Computed values

vdW-DF predicts that the (010) facet of monoclinic Sc2Fe2CSn2 [C2/m] (8.4 Å film) has a magnetic moment per atom of 0.57 μB per atom. r2SCAN+rVV10 gives monoclinic Nb2TeS3 [Pm] a magnetic moment per atom of 0.00 μB per atom. r2SCAN gives TiSi2-type titanium digermanide a magnetic moment per atom of 0.00 μB per atom. r2SCAN gives CuPt-ordered Ga2AsP [R3m] a magnetic moment per atom of 0.00 μB per atom. r2SCAN predicts that HfCo3P2 [C2/m] has a magnetic moment per atom of 0.14 μB per atom. HSE06 predicts that Mn2Ru5RhGa4 [Cm] (remark: not the ground state) has a magnetic moment per atom of 0.50 μB per atom. r2SCAN+rVV10 gives orthorhombic Ag2GeSe2S [Cmc21] a magnetic moment per atom of 0.00 μB per atom. r2SCAN+U+rVV10 gives monoclinic Fe2NaKBr6 [C2/c] a magnetic moment per atom of 0.00 μB per atom. r2SCAN+SOC gives cubic FeZrBa2O6 [Fm-3m] a magnetic moment per atom of 0.40 μB per atom. r2SCAN gives tetragonal W2V5Ti [I4/mmm] a magnetic moment per atom of 0.30 μB per atom. r2SCAN gives inverse perovskite InSc3N a magnetic moment per atom of 0.00 μB per atom. r2SCAN gives tetragonal YGdO2Cl2 [P4mm] a magnetic moment per atom of 0.00 μB per atom. LDA gives monoclinic Ni3Pd2Fe2 [C2/m] a magnetic moment per atom of 1.14 μB per atom. r2SCAN gives rhombohedral PuY3Cs3O8 [R-3m] a magnetic moment per atom of 0.27 μB per atom. HSE06 predicts that monoclinic Ti3Ba3O8 [C2/m] has a magnetic moment per atom of 0.00 μB per atom. r2SCAN gives Ca2PF [Pnma] a magnetic moment per atom of 0.00 μB per atom. r2SCAN+rVV10 gives orthorhombic Zr2YTe3 [Imm2] (remark: the magnetic order is undecided) a magnetic moment per atom of 0.09 μB per atom. r2SCAN+U gives rhombohedral PuLa3Cs3O8 [R-3m] a magnetic moment per atom of 0.27 μB per atom. HISS predicts that orthorhombic VCoO3 [Cmcm] has a magnetic moment per atom of 0.80 μB per atom. r2SCAN+rVV10 gives trigonal BiSiTe3 [P-31m] a magnetic moment per atom of 0.00 μB per atom. HSE06 predicts that corundum-type vanadium trioxide has a magnetic moment per atom of 0.80 μB per atom. r2SCAN gives orthorhombic GaCa [Pnma] a magnetic moment per atom of 0.00 μB per atom. r2SCAN predicts that orthorhombic Cu2AgPSe4 [Pmn21] has a magnetic moment per atom of 0.00 μB per atom. r2SCAN predicts that orthorhombic Ru5FeTa6 [Immm] has a magnetic moment per atom of 0.00 μB per atom. r2SCAN+rVV10 predicts that rhombohedral hafnium(IV) selenite [R-3] has a magnetic moment per atom of 0.00 μB per atom. LDA predicts that hexagonal Ni7Pt [P-6m2] has a magnetic moment per atom of 0.58 μB per atom. r2SCAN+rVV10 predicts that tetragonal GaFe2AgTe4 [I-42m] has a magnetic moment per atom of 0.00 μB per atom. r2SCAN predicts that tetragonal Au5Co [P4/mmm] has a magnetic moment per atom of 0.00 μB per atom. r2SCAN predicts that HfCo6Ga6 [Immm] has a magnetic moment per atom of 0.00 μB per atom. r2SCAN+rVV10 gives Pb3Se4 [Pm-3m] a magnetic moment per atom of 0.00 μB per atom. HSE06 gives tetragonal CdTiMg2 [P4/mmm] (remark: not the ground state) a magnetic moment per atom of 0.52 μB per atom. HSEsol predicts that cubic FeLaSr2O6 [Fm-3m] (remark: not the ground state) has a magnetic moment per atom of 0.30 μB per atom.